formula, space group, system, method, remark, result, measured
YIr2B2, Fddd, -, r2SCAN meta-GGA, -, states at Fermi level with spin-orbit coupling 0.42 per eV per atom; cohesive energy with spin-orbit coupling 6.68 eV/atom, -
Rb2Fe2Br7, P1, -, r2SCAN+U+rVV10 shifted to the HSE06 gap, -, calculated onset above band gap 0.73 eV; onset of direct absorption at 10 per μm 3.42 eV; direct absorption at 589 nm 0.00 per μm; efficiency of an ideal solar cell 0.5 μm thick by direct absorption 10.6 %, -
TaRh2B4, Immm, +1.5% uniaxial strain along [001], SOGGA11, -, calculated band gap 0.0 eV, -
Mg5CoO6, C2/m, -, r2SCAN+U, -, magnetic moment 0.0 μB/atom, -
Hf2RuZn, P4/mmm, -, r2SCAN meta-GGA, -, "resistivity times mean free path, ρλ (in the basal plane) 31.81 10⁻¹⁶ Ω m²; resistivity times mean free path, ρλ (along c) 22.55 10⁻¹⁶ Ω m²", -
Cu3NbO4, I-42m, hole carriers, HSE06+SOC, -, Seebeck coefficient at 600 K (doping 1e+18 per cm³) 818 μV/K; Seebeck coefficient at 600 K (doping 1e+19 per cm³) 620 μV/K; Seebeck coefficient at 600 K (doping 1e+20 per cm³) 422 μV/K; Seebeck coefficient at 600 K (doping 1e+21 per cm³) 225 μV/K, -
Ta2CoAl4, Cm, -, HSE06 hybrid DFT, -, calculated band gap 0.0 eV, -
Bi2Sn2S5, P-3m1, -, r2SCAN+rVV10, -, magnetic moment 0.0 μB/atom, -
AlICl6, P2_1, "V_Cl, lattice site 2a (0.2 0.04 0.32), host decomposition products as atomic reservoirs", r2SCAN+rVV10 with HSE06 band edges, -, formation energy with Fermi level at valence band top (charge +1) 0.08 eV; formation energy with Fermi level at valence band top (charge 0) 1.33 eV; formation energy with Fermi level at valence band top (charge -1) 2.59 eV, -
BaLi2AlS4, I222, -, vdW-DF-C09, -, volume 22 Å³/atom, -
strontium magnesium molybdate, Fm-3m, -, r2SCAN shifted to the HSE06 gap, -, onset of direct absorption at 10 per μm 4.12 eV; direct absorption at 589 nm 0.00 per μm; efficiency of an ideal solar cell 0.5 μm thick by direct absorption 0.7 %, -
Gd2GeO5, P2_1/c, "(001) face, top layer O (out of GdO), then Gd, Ge, a half-occupied layer of O, O, O, Gd (out of GdO), GdO, O, O, Gd, Ge, 4 O, Ge, Gd, O, O, GdO and GdO", r2SCAN meta-GGA, -, filled surface states above valence top 0.83 eV; tensile surface stress averaged over directions 1.6 N/m, -
TiIn, Pmma, -, LDA (VWN), -, mean Fermi velocity 2.202 10⁵ m/s, -
GaC3H7S2, P-1, -, r2SCAN+rVV10 shifted to the HSE06 gap, -, refractive index at 589 nm (at 22° from a) 1.83; refractive index at 589 nm (at 15° from b) 1.91; refractive index at 589 nm (at 33° from c) 1.95, -
Sr6SbP3, P21/m, -, r2SCAN+rVV10 and r2SCAN, -, strongest infrared line 205 cm-1; strongest infrared line's intensity 657 km/mol; total infrared intensity 3847 km/mol; highest polar longitudinal frequency 277 cm-1, -
InSiTe, R-3m, -, GW (G0W0 from r2SCAN), -, calculated band gap 1.2 eV, -
FrLaS2, R-3m, -, r2SCAN+rVV10, -, electron density of states mass 1.3 m_e; effective density of conduction states at 300 K 3.8e+19 per cm³; distance to the next conduction band 1.36 eV; hole mass 1.4 m_e; hole density of states mass 4.8 m_e; effective density of valence states at 300 K 2.7e+20 per cm³, -
antimony trisulfide, P2_1/c, -, r2SCAN+SOC, -, "undoped Seebeck coefficient (second, 900 K) -203 μV/K", -
ZrNi2Al5, I4/mmm, -, r2SCAN meta-GGA, -, magnetic moment 0.0 μB/atom, -
cubic boron arsenide, F-43m, Ge_B, HSE06 hybrid DFT, further charges may be stable, transition level above valence band (+1/0) 1.79 eV; transition level below conduction band (+1/0) 0.04 eV, -
orthorhombic MgSiN2, Pna21, -, a fit to the RPA's screening (on r2SCAN's bands), -, inverse range of the screening 1.40 Å⁻¹, -
P63/mmc Cd(0001) on P4/nmm ZrS(001), -, -, r2SCAN+rVV10, -, work of separation 0.59 J/m²; shortest distance across 3.12 Å; contact potential 0.43 eV, -
Zr3Ge2, P4/mbm, -, "phonons alone in r2SCAN, at 300 K", -, "mean free path of electrons at 300 K in r2SCAN, with any correction for spin-orbit coupling 4.1 nm; phonon-limited resistivity at 300 K 40.47 μΩ cm", -
Zr2TiPd4Sb4, I-42m, electrons, r2SCAN+SOC, "The undoped crystal's own electrons and holes change the coefficient by 10 μV/K or more up to 10¹⁸ per cm³ at 600 K and up to 10¹⁹ at 900 K, and the second set's often at heavier doping and lower temperature too. Those values hang on the gap, and on giving electrons and holes the same relaxation time. HSE06 gives these bands a gap of 0.79 eV", Seebeck coefficient at 900 K (doping 1e+18 per cm³) -2 μV/K; Seebeck coefficient at 900 K (doping 1e+19 per cm³) -310 μV/K; Seebeck coefficient at 900 K (doping 1e+20 per cm³) -352 μV/K; Seebeck coefficient at 900 K (doping 1e+21 per cm³) -172 μV/K, -
Ga4As3P, P-43m, H_i, HSE06 hybrid DFT, -, transition level above valence band (+1/-1) 1.13 eV; transition level below conduction band (+1/-1) 0.54 eV, -
InGaSb2, P-4m2, 3 + 3 superlattice, r2SCAN meta-GGA, -, mean lattice thermal conductivity at 300 K 10.95 W/(m K); lattice thermal conductivity across the c axis at 300 K 12.18 W/(m K); lattice thermal conductivity along the c axis at 300 K 8.476 W/(m K); mean lattice thermal conductivity at 300 K with a single isotope of each element 11.05 W/(m K), "Ga0.5In0.5Sb (alloy, F-43m): thermal conductivity 5.3 W/(m K) (polycrystal, 300 K)"
Ba2W2N5, C2/m, (001) surface, r2SCAN+rVV10, -, surface energy 0.7 J/m2, -
SnMoS4, Cm, ε_biax = +4.5% in the (100) plane, r2SCAN+rVV10, doubtful: this method may have relaxed the cell to another structure than the given one, lowest optical phonon at the zone centre (negative if imaginary) 69.47 cm⁻¹, -
CuZnScSe3, Cm, -, r2SCAN meta-GGA, doubtful, hole mass (harmonic mean over directions) 0.983 m_e, -
ZnGa2GeN4, I-42m, for T = 300 K, r2SCAN meta-GGA, -, lattice thermal conductivity 86 W/(m K); isotopically pure lattice thermal conductivity 95 W/(m K); lattice thermal conductivity in 100 nm grains 27 W/(m K); lattice thermal diffusivity 33 mm²/s; isochoric heat capacity 2.57 MJ/(m³ K); heat capacity weighted anharmonic linewidth percent of frequency 0.39, -
CoFe2V3(PO4)6, P1, -, r2SCAN+U, -, energy above hull 41 meV/atom; density 3.44 g/cm³, -
MoIrNi, P2_1/m, ε_biax = -0.5% in the (001) plane, SevenNet-l3i5 (machine-learned potential), doubtful: it relaxed to a cell whose proportions differ from the given one's by over 8%, volume 14 Å³/atom, -